Simulation summary

GGA-PBEsol gives W2GeSi in P-6m2 a volume of 15.1 Å^3/atom.